Computed values

crystal, symmetry, case, experimental value, method, remark, result
F-43m BeS(110) on I-42d AgAlS2(101), -, -, -, r2SCAN+rVV10, -, interface separation energy 0.40 J/m2; minimum atom–atom distance between film and substrate 2.09 Å; interfacial dipole -0.03 eV
Co₅Ir₇, No. 65, -, -, PBEsol, -, volume 12.6 Å³ per atom
ZnTa2O6, Pbcn, "Ta vacancy, site 4c at 0 0.78 0.25", -, r2SCAN with HSE06 band edges, -, zero-phonon line energy E_ZPL for capture of an electron by the defect with charge -1 2.81 eV; relaxation energy for electron capture in charge state -1 1.57 eV; mean phonon energy ħω for electron capture at q = -1 82 meV; classical barrier for nonradiative electron capture in the -1 charge state 0.25 eV; vertical emission energy for radiative electron capture by the -1 state 1.24 eV; emission linewidth at 300 K for electron capture by the -1 charge state 0.88 eV
CH/BiBrTe bilayer, -, -, -, r2SCAN+rVV10, -, areal binding energy 12.0 meV Å⁻²; vdW gap width 2.98 Å; interfacial dipole -0.0726 eV
orthorhombic CsAgCl₂, -, silver-site vanadium, -, r2SCAN+rVV10 with HSE06 band edges, further charges may be stable, zero-phonon line energy E_ZPL for capture of an electron by the defect with charge +2 2.87 eV; relaxation energy for electron capture in charge state +2 0.82 eV; mean phonon energy ħω for electron capture at q = +2 32 meV; lower bound on the electron–phonon coupling strength (Huang–Rhys S) for electron capture at defect charge +2 25.9; classical barrier for nonradiative electron capture in the +2 charge state 1.28 eV; vertical emission energy for radiative electron capture by the +2 state 2.05 eV
AgZn₅Ga₄, No. 166, -, -, HSE12s, -, calculated bandgap 0.00 eV
LiTlNd2Mo4O16, C2/c, "Nd on Li's site, in the growth that favours it most", -, r2SCAN with HSE06 band edges, further charges may be stable, ΔE_f(q = +2) with the Fermi energy at the VBM -4.09 eV; ΔE_f(q = +1) with the Fermi energy at the VBM -1.08 eV; ΔE_f(q = 0) with the Fermi energy at the VBM 2.46 eV
CuInTeS, No. 24, holes, -, HSE06 with spin–orbit coupling, -, Seebeck coefficient α for a doping density of 1e+18/cm³ at 300 K 351 uV/K; Seebeck coefficient α for a doping density of 1e+19/cm³ at 300 K 181 uV/K; Seebeck coefficient α for a doping density of 1e+20/cm³ at 300 K 100 uV/K; Seebeck coefficient α for a doping density of 1e+21/cm³ at 300 K 49 uV/K
Mn2Pt, P-3m1, at 20 GPa, -, PBEsol, -, calculated bandgap 0.00 eV
C₂₀H₂₀Cu₅N₆O₁₄, No. 2, -, -, r2SCAN+rVV10, -, magnetization M 0.02 Bohr magnetons per atom
Nb₄BC₂, No. 63, "neutral missing boron atom, B-rich", -, r2SCAN, -, defect formation energy without geometry optimisation 2.35 eV; net moment change 0.0 μ_B
Fe₃Pt, No. 223, -, "Fe3Pt (Cu3Au type, Pm-3m): ordered moment 2.7 μB (for Fe, 4.2 K, atomically ordered)", r2SCAN+rVV10, -, average DOS within approximately ±0.4 eV of the Fermi level 0.498 states/eV per atom; DOS spin polarization near E_F -46.94 %; largest local spin magnetic moment μ_spin 3.066 μ_B
C3H10NO5P, P21/c, -, -, r2SCAN+rVV10 shifted to the HSE06 gap, -, lowest photon energy with direct absorption coefficient α_dir ≥ 1 μm⁻¹ 6.82 eV; calculated offset of the absorption onset above the band gap 0.09 eV; lowest photon energy with direct absorption coefficient α_dir ≥ 10 μm⁻¹ 8.02 eV; optical absorption coefficient for vertical transitions at a wavelength of 589 nm 0.00 per μm; maximum theoretical PV efficiency for a 0.5-micrometer-thick absorber (direct absorption only) 0.0 %
glassy C₅₈H₄₂ (mass density 1.944 g cm⁻³), -, -, -, r2SCAN+rVV10, a learned potential made the glass; the glass is under strong stress, "κ_min (Cahill-Pohl, 300 K) 1.9 W/mK; κ_min (Cahill-Pohl, high-T limit) 3.3 W/mK; longitudinal acoustic (LA) sound velocity v_LA 10.0 km/s; transverse speed of sound 5.25 km/s"
BaIrGeBi, No. 129, -, -, r2SCAN+rVV10, -, width of the energy range where the principal components of Re ε differ in sign 0.85 eV; avg. Im ε_inter for λ from 800 to 2500 nm 12
Y₄Fe₃B₆, No. 12, -, -, r2SCAN, without LO-TO splitting, highest Γ-point phonon frequency 841 cm-1
AuSnSb₂, No. 65, at 2 GPa, -, PBEsol, -, volume 24.6 Å³ per atom
CdZn₂Te₃, No. 9, -, -, r2SCAN and r2SCAN+rVV10, -, maximum Pockels coefficient r_max 4.90 pm/V; largest EO figure of merit n³r 106 pm/V; largest electro-optic n³r normalised to the permittivity along the field 10.1 pm/V
palladium tetrachloride, No. 15, -, -, r2SCAN+rVV10, -, average electron effective mass 3.40 mₑ
olivine-type beryllium aluminate, -, -, "density 3.76 g/cm³ (chrysoberyl, 298 K)", r2SCAN, -, ΔE_hull 0.0 meV per atom; E_coh per atom 6.42 eV per atom; density ρ 3.71 g/cm3
NaLiS, P4/nmm, -, -, r2SCAN+rVV10, -, bulk modulus B 39 GPa
Al₆AsN₅, No. 157, -, -, PBEsol, -, bulk modulus B 166 GPa
ZrSeHI, -, "sheet, two layers, turned 180°, Se over I", -, LDA, -, interlayer binding energy of the bilayer 0.095 J/m2
Y₅Fe₂Zn, No. 140, -, -, r2SCAN, -, average Bader volume of Y 20.4 Å³; average Bader volume of Fe 29.4 Å³; average Bader volume of Zn 39.3 Å³